Calculated properties

We ran r2SCAN+rVV10 on Hg2ZnTe3 in Cc, No. 9 (temp. 300 K) and found that its lattice thermal conductivity (a) is 0.65 W/(m K), its lattice thermal conductivity (b) is 0.50 W/(m K) and its lattice thermal conductivity (c) is 0.65 W/(m K).
When RhPtCu2 in C2/m, No. 12 is calculated with r2SCAN meta-GGA, the electrons per atom (filled shells, Rh 4d) is 8.4, the band centre from the Fermi level (filled shells, Rh 4d) is -2.49 eV, the electrons per atom (filled shells, Pt 5d) is 9.0, the band centre from the Fermi level (filled shells, Pt 5d) is -3.58 eV, the electrons per atom (filled shells, Cu 3d) is 9.7 and the band centre from the Fermi level (filled shells, Cu 3d) is -2.43 eV.
When LaIrPtGe2 in P4/nmm is calculated with r2SCAN meta-GGA, the states at the Fermi level is 0.35 per eV per atom.
When AgNpSe2 in P21/c is calculated with r2SCAN meta-GGA, the bulk modulus is 61 GPa.